DFT results

Nb₂CoNiSi₂ (niobium cobalt nickel silicide) (#166) by PET-OMat-S (machine-learned potential) -> cell volume V (hexagonal axes, 18 atoms) 279.3 Å³
intermetallic LiYAuIn (#216) by r²SCAN -> unit cell volume 317.6 Å³, number of formula units Z 4
Mg₄SSeTe₂ (#111) by LDA -> cell volume V 226.6 Å³, number of formula units Z 1
Li₃AuCl₄ (lithium gold chloride) (#139) by PBE -> volume of the unit cell 307.3 Å³, number of formula units Z 2, volume per atom 19.21 Å³
BaSr₂CaSe₄ (barium strontium calcium selenide) (#10) by r²SCAN -> conventional cell volume 249.9 Å³, number of formula units Z 1
intermetallic ScMgPd (#63) by r²SCAN -> cell volume (Z = 4) 227.5 Å³
In₃PAs₂ (#156) by PBEsol -> volume of the unit cell (Z = 1) 163.5 Å³, volume per atom 27.25 Å³
Zr₂SnO₆ (zirconium tin oxide) (#136) by r²SCAN -> cell volume V (Z = 2) 227.5 Å³
MgWN₂ (magnesium tungsten nitride) (#11) by r²SCAN -> volume of the conventional unit cell (Z = 2) 79.84 Å³, volume per atom 9.980 Å³
rock-salt YbS by SevenNet-0 (machine-learned potential) -> cell volume V 182.0 Å³, number of atoms in the cell 8
KHTa₂O₆ (#146) by SevenNet-l3i5 (machine-learned potential) -> cell volume V (hexagonal axes) 445.3 Å³, number of atoms in the cell 30, volume per atom 14.84 Å³
intermetallic Ni₃PdPt₄Sn₄ (#8) by PBEsol -> unit cell volume (Z = 2) 385.5 Å³
Ni₂SnTe₂ (nickel tin telluride) (#194) by rev-vdW-DF2 -> conventional cell volume 207.3 Å³, number of formula units Z 2, volume per atom 20.73 Å³
Mg₅ZnO₆ (magnesium zinc oxide) (#115) by MACE-MPA-0+D3(BJ) (machine-learned potential) -> volume of the unit cell 175.2 Å³, number of formula units Z 1
jeppeite (K₂Ti₆O₁₃) by HSE06 -> volume of the unit cell (Z = 2) 529.6 Å³
KNa₄Cl₅ (potassium sodium chloride) (#71) by PET-OMAD-S+D3(BJ) (machine-learned potential) -> volume of the unit cell 450.7 Å³, number of formula units Z 2
LaIr₃Ge₂ (lanthanum iridium germanide) (#191) by MS-PBEl -> unit-cell volume (Z = 1) 104.6 Å³
Co2MnGe (Fm-3m) by HSE06 -> unit-cell volume 202.6 Å³, number of formula units Z 4
HfScNbB₆ (hafnium scandium niobium boride) (#187) by OFR2 -> unit cell volume 86.08 Å³, number of formula units Z 1
intermetallic Nb₃W₂ (#12) by HSE06 -> unit cell volume 337.2 Å³, number of formula units Z 4
CaCrMoO₆ (calcium chromium molybdenum oxide) (#149) by MACE-MPA-0 (machine-learned potential) -> volume of the conventional unit cell 116.7 Å³, number of formula units Z 1
Sn (I41/amd) by GFN1-xTB (tight binding) -> volume of the conventional unit cell (4 atoms) 137.8 Å³, volume per atom 34.44 Å³
CsCr₃Te₃ (cesium chromium telluride) (#176) by PBE -> unit cell volume (Z = 2) 393.5 Å³
Tl4Nb2S11 (P-1) by B3LYP -> unit-cell volume 1063 Å³, number of atoms in the cell 34